PET-OMat-S (machine-learned potential) run on L12 PuAl₃ finished: unit cell volume (4 atoms) = 77.15 Å³, volume per atom = 19.29 Å³
PET-OMAD-S (machine-learned potential) run on SnGeSi₄ (Cm) finished: unit cell volume (Z = 2) = 269.6 Å³
HSE06+D3(BJ) run on SiSe₂ (P3̄m1) finished: unit cell volume (Z = 1) = 60.41 Å³, volume per atom = 20.14 Å³
Stillinger-Weber (force field) run on HgCd₃S₂Se₂ (P3m1) finished: unit cell volume (8 atoms) = 210.3 Å³